{"compound": "tetragonal B1 Ga1 P2 Si4", "space_group": "I4̄", "method": "r2SCAN", "unit cell volume (Z = 2) [Å³]": 279.3, "volume per atom [Å³]": 17.46}
{"compound": "tetragonal Cd1 Mn2 O4", "space_group": "I4₁/amd", "method": "r2SCAN", "cell volume (Z = 4) [Å³]": 333.5}
{"compound": "orthorhombic Co1 O4 V1 Zn1", "space_group": "Imma", "method": "r2SCAN+U", "unit cell volume (Z = 4) [Å³]": 294.8, "volume per atom [Å³]": 10.53}
{"compound": "tetragonal Ag1 Mg1 Ti4 Zr6", "space_group": "I4/mmm", "method": "PBEsol", "unit cell volume (24 atoms) [Å³]": 474.3}
{"compound": "orthorhombic In2 N5 Sc2 Y1", "space_group": "Imm2", "method": "MACE-MPA-0 (machine-learned potential)", "volume of the conventional unit cell (20 atoms) [Å³]": 255.4, "volume per atom [Å³]": 12.77}
{"compound": "monoclinic Ge1 N4 Si1 Ti1", "space_group": "Pm", "method": "PET-OMAD-S+D3(BJ) (machine-learned potential)", "unit cell volume (14 atoms) [Å³]": 165.6}
{"compound": "full-Heusler ZrNi₂In", "method": "LDA", "cell volume V [Å³]": 235.0, "number of formula units Z": 4}
{"compound": "cubic Ag5 La1", "space_group": "F4̄3m", "method": "HSE06", "volume of the conventional unit cell (Z = 4) [Å³]": 501.4, "volume per atom [Å³]": 20.89}
{"compound": "tetragonal Ir6 Ti1 Zr1", "space_group": "P4/mmm", "method": "PET-MAD-S 1.6 (machine-learned potential)", "unit cell volume [Å³]": 119.3, "number of formula units Z": 1}
{"compound": "tetragonal Cd1 Mg1 Se2", "space_group": "I4̄2d", "method": "PBEsol", "cell volume [Å³]": 434.3, "number of formula units Z": 4, "volume per atom [Å³]": 27.14}
{"compound": "trigonal Cr2 O6 Y1", "space_group": "P3̄1m", "method": "PBEsol", "conventional cell volume [Å³]": 99.78, "number of atoms in the cell": 9}
{"compound": "α-quartz SiO2", "space_group": "P3121", "method": "PET-OMat-S (machine-learned potential)", "unit cell volume (Z = 3) [Å³]": 119.8, "volume per atom [Å³]": 13.31}
{"compound": "orthorhombic Ga2 Mg1 S4", "space_group": "Cmcm", "method": "PBEsol", "unit cell volume [Å³]": 486.3, "number of formula units Z": 4, "volume per atom [Å³]": 17.37}
{"compound": "tetragonal Bi1 Cu2 La1 O2 Se2", "space_group": "P4mm", "method": "AM05", "cell volume [Å³]": 137.6, "number of formula units Z": 1, "volume per atom [Å³]": 17.20}
{"compound": "ZrGe2", "space_group": "Fddd", "method": "PBEsol", "unit-cell volume (24 atoms) [Å³]": 422.0, "volume per atom [Å³]": 17.58}
{"compound": "tetragonal Ga3 La1 Ni1", "space_group": "I4mm", "method": "r2SCAN", "conventional cell volume [Å³]": 187.3, "number of atoms in the cell": 10, "volume per atom [Å³]": 18.73}
{"compound": "rhombohedral Al3 Co1 O6", "space_group": "R32", "method": "r2SCAN+U", "unit-cell volume (hexagonal axes) [Å³]": 510.0, "number of atoms in the cell": 60}
{"compound": "MgPd2In", "space_group": "P4/mmm", "method": "r2SCAN", "unit cell volume (4 atoms) [Å³]": 66.54}
{"compound": "rhombohedral H1 La1 O1", "space_group": "R3̄m", "method": "GAM", "unit cell volume (hexagonal axes) [Å³]": 290.9, "number of atoms in the cell": 18}
{"compound": "tetragonal Ni1 Si2 Zn1 Zr1", "space_group": "I4̄m2", "method": "r2SCAN", "unit cell volume (10 atoms) [Å³]": 143.3, "volume per atom [Å³]": 14.33}
{"compound": "monoclinic K1 N3 O4", "space_group": "P2₁/c", "method": "r2SCAN", "volume of the conventional unit cell [Å³]": 429.4, "number of atoms in the cell": 32}
{"compound": "ScCuS2", "space_group": "R-3m", "method": "MACE-MPA-0+D3(BJ) (machine-learned potential)", "unit cell volume (hexagonal axes) [Å³]": 253.1, "number of formula units Z": 3, "volume per atom [Å³]": 21.09}
{"compound": "B1 ScSe", "method": "r2SCAN+D3(BJ)", "unit cell volume [Å³]": 159.8, "number of formula units Z": 4, "volume per atom [Å³]": 19.97}
{"compound": "cubic Ru2 Si1 Zr1", "space_group": "Fm3̄m", "method": "vdW-DF-cx", "volume of the conventional unit cell [Å³]": 234.2, "number of atoms in the cell": 16, "volume per atom [Å³]": 14.64}